ScCuGe [P6̄2m] by r2SCAN => G 76 GPa, modulus of elasticity 186 GPa
Mg₂ZnAs₂ [P3m1] by ensemble Monte Carlo (on r2SCAN's valleys corrected by HSE06) (remark: with couplings borrowed from higher states) => average electron velocity over the first 50 nm at 100 kV/cm and 600 K 0.75 10⁷ cm/s, drift velocity of electrons at 600 K in an electric field of 100 kV/cm 0.66 10⁷ cm/s